{"compound": "Y6Bi5Te", "space_group": "C2/m", "method": "r2SCAN+rVV10", "colour CIELAB (L*)": 70, "colour CIELAB (a*)": -1, "colour CIELAB (b*)": 1, "colour CIELAB (C*)": 1}
{"compound": "Y2Ni4Ge3P", "space_group": "P4mm, tetragonal", "method": "r2SCAN meta-GGA", "colour CIELAB (L*)": 71, "colour CIELAB (a*)": 1, "colour CIELAB (b*)": 2, "colour CIELAB (C*)": 2}
{"compound": "LaSi5", "space_group": "C2/m, monoclinic", "method": "r2SCAN meta-GGA", "colour CIELAB (L*)": 75, "colour CIELAB (a*)": -1, "colour CIELAB (b*)": 0.00, "colour CIELAB (C*)": 1}
{"compound": "CoO2", "space_group": "Pnnm, orthorhombic", "method": "r2SCAN+U", "colour CIELAB (L*)": 62, "colour CIELAB (a*)": 6, "colour CIELAB (b*)": -6, "colour CIELAB (C*)": 9}
{"compound": "HfMnZn4", "space_group": "F-43m, cubic", "method": "r2SCAN meta-GGA", "colour CIELAB (L*)": 78, "colour CIELAB (a*)": 3, "colour CIELAB (b*)": 4, "colour CIELAB (C*)": 5}
{"compound": "Hf2MoSb", "space_group": "P4/mmm, tetragonal", "method": "r2SCAN meta-GGA", "colour CIELAB (L*)": 77, "colour CIELAB (a*)": -2, "colour CIELAB (b*)": 1, "colour CIELAB (C*)": 2}
{"compound": "Th5Sn3", "space_group": "P6_3/mcm, hexagonal", "method": "r2SCAN meta-GGA", "colour CIELAB (L*)": 80, "colour CIELAB (a*)": 0.00, "colour CIELAB (b*)": 3, "colour CIELAB (C*)": 3}
{"compound": "La4Cu3O4Se4", "space_group": "I-42m", "method": "r2SCAN meta-GGA", "colour CIELAB (L*)": 51, "colour CIELAB (a*)": 1, "colour CIELAB (b*)": -7, "colour CIELAB (C*)": 7}
{"compound": "ScAl2Ge", "space_group": "P4/mmm", "method": "r2SCAN meta-GGA", "colour CIELAB (L*)": 85, "colour CIELAB (a*)": -1, "colour CIELAB (b*)": 2, "colour CIELAB (C*)": 2}
{"compound": "ScCu2In", "space_group": "P6_3/mmc, hexagonal", "method": "r2SCAN meta-GGA", "colour CIELAB (L*)": 73, "colour CIELAB (a*)": -1, "colour CIELAB (b*)": 1, "colour CIELAB (C*)": 1}
{"compound": "YRhPd2Ga4", "space_group": "R-3m, rhombohedral", "method": "r2SCAN meta-GGA", "colour CIELAB (L*)": 76, "colour CIELAB (a*)": 2, "colour CIELAB (b*)": 5, "colour CIELAB (C*)": 6}
{"compound": "MgNiIr4Ga2", "space_group": "P4/mmm, tetragonal", "method": "r2SCAN meta-GGA", "colour CIELAB (L*)": 78, "colour CIELAB (a*)": 0.00, "colour CIELAB (b*)": 0.00, "colour CIELAB (C*)": 0.00}
{"compound": "Ni4IrGa5", "space_group": "P4/mmm, tetragonal", "method": "r2SCAN meta-GGA", "colour CIELAB (L*)": 72, "colour CIELAB (a*)": 1, "colour CIELAB (b*)": 0.00, "colour CIELAB (C*)": 1}
{"compound": "YZn2In", "space_group": "Pmma, orthorhombic", "method": "r2SCAN meta-GGA", "colour CIELAB (L*)": 82, "colour CIELAB (a*)": -1, "colour CIELAB (b*)": 1, "colour CIELAB (C*)": 1}
{"compound": "CuGa5", "space_group": "P2_1/m, monoclinic", "method": "r2SCAN meta-GGA", "colour CIELAB (L*)": 88, "colour CIELAB (a*)": -1, "colour CIELAB (b*)": -2, "colour CIELAB (C*)": 3}
{"compound": "V2MoRh", "space_group": "Cmcm, orthorhombic", "method": "r2SCAN meta-GGA", "colour CIELAB (L*)": 84, "colour CIELAB (a*)": 1, "colour CIELAB (b*)": 3, "colour CIELAB (C*)": 3}
{"compound": "Hf2CuZn3", "space_group": "Pmm2, orthorhombic", "method": "r2SCAN meta-GGA", "colour CIELAB (L*)": 77, "colour CIELAB (a*)": 1, "colour CIELAB (b*)": 9, "colour CIELAB (C*)": 9}
{"compound": "IrPt2Zn5", "space_group": "I4/mmm, tetragonal", "method": "r2SCAN meta-GGA", "colour CIELAB (L*)": 82, "colour CIELAB (a*)": 0.00, "colour CIELAB (b*)": 9, "colour CIELAB (C*)": 9}
{"compound": "YPd2Al9", "space_group": "I41/amd", "method": "r2SCAN meta-GGA", "colour CIELAB (L*)": 85, "colour CIELAB (a*)": 2, "colour CIELAB (b*)": 0.00, "colour CIELAB (C*)": 2}
{"compound": "La6AuS5", "space_group": "C2/m, monoclinic", "method": "r2SCAN+rVV10", "colour CIELAB (L*)": 67, "colour CIELAB (a*)": 17, "colour CIELAB (b*)": 35, "colour CIELAB (C*)": 39}
{"compound": "NbRh4Al5", "space_group": "P4/mmm, tetragonal", "method": "r2SCAN meta-GGA", "colour CIELAB (L*)": 76, "colour CIELAB (a*)": 2, "colour CIELAB (b*)": 5, "colour CIELAB (C*)": 6}
{"compound": "La2Pd5Zn5", "space_group": "Pmmm, orthorhombic", "method": "r2SCAN meta-GGA", "colour CIELAB (L*)": 77, "colour CIELAB (a*)": 4, "colour CIELAB (b*)": 7, "colour CIELAB (C*)": 8}
{"compound": "La2YZn2Ga2", "space_group": "R-3m, rhombohedral", "method": "r2SCAN meta-GGA", "colour CIELAB (L*)": 84, "colour CIELAB (a*)": -1, "colour CIELAB (b*)": 6, "colour CIELAB (C*)": 6}
{"compound": "LaHfPt", "space_group": "P4/nmm, tetragonal", "method": "r2SCAN meta-GGA", "colour CIELAB (L*)": 76, "colour CIELAB (a*)": 0.00, "colour CIELAB (b*)": 3, "colour CIELAB (C*)": 3}